First-principles data

| Formula | Space group | Theory | Workfunction [eV] |
|---|---|---|---|
| (001) Ti$_4$Re$_2$Hg surface | P4/nmm | r2SCAN+rVV10 | 4.42 |